formula & space group & case & experiment & functional & result \\
\hline
Y₂Te₂S & No. 71 & - & - & r2SCAN+rVV10 & formation energy -1.86 eV/atom \\
MgTlBi & P4/nmm & - & - & r2SCAN+rVV10 & density 7.97 g/cm³; cohesive energy 2.43 eV/atom \\
Y₂Tl₃O₂ & No. 123 & - & - & r2SCAN+rVV10 & density 8.81 g/cm³; energy above competing phases 50 meV/atom; cohesive energy 5.01 eV/atom; states at Fermi level 0.27 per eV per atom \\
TiSiC₂ & No. 156 & +2% axial strain in the [11̄00] direction & - & PBEsol & shear modulus (Hill average) 76.91 GPa; Young's modulus (Hill average) 200.4 GPa; energy relative to the unstrained cell 3.334 meV/atom; uniaxial stress, positive in tension 4.703 GPa; Poisson's ratio (Hill average) 0.303; longitudinal speed of sound in a polycrystal 8.687 km/s \\
Li₄ZrTiN₄ & No. 3 & - & - & PBEsol, Reuss's bound at 300 K & Reuss bulk modulus at 300 K by PBEsol 106.9 GPa \\
Ba(N₃)₂ (barium azide) & No. 97 & - & Ba(N3)2 (P21/m): density = 3.22 g/cm³ & r2SCAN & density 3.06 g/cm³; energy above competing phases 80 meV/atom; cohesive energy 4.61 eV/atom \\
Pt₂AgCd₇ & No. 166 & - & - & r2SCAN & density 8.87 g/cm³; energy above competing phases 71 meV/atom; cohesive energy 2.36 eV/atom; states at Fermi level 0.50 per eV per atom \\
LaRu4Sn2 & I4/mcm & element: Sn & - & PET-MAD, harmonic, on a structure that the potential relaxed and DFT didn't & lowest optical phonon at Γ (negative if imaginary) by a learned potential 59 cm⁻¹; highest phonon at Γ without the LO shift by a learned potential 256 cm⁻¹; lowest phonon among the waves that double the cell (negative if imaginary) by a learned potential 26 cm⁻¹; most imaginary phonon (negative, or 0 if there is none) by a learned potential 0 cm⁻¹; top of the phonon spectrum by a learned potential 268 cm⁻¹; mean phonon frequency by a learned potential 135 cm⁻¹ \\